Formula  Space group  Method  Cell volume V [Å³]  Number of formula units Z
Sn3Mn8Ca4Na4Sb5  No. 99  DFT-r2SCAN  596.2  1